{"compound": "Cu₂TlAlTe₄", "space_group": "I-42m, no. 121", "method": "r2SCAN", "ΔEf [eV per atom]": -0.3}
{"compound": "Rb₂Zr(AsO₄)₂", "space_group": "P-3, no. 147", "method": "r2SCAN", "ΔEf [eV per atom]": -2.2}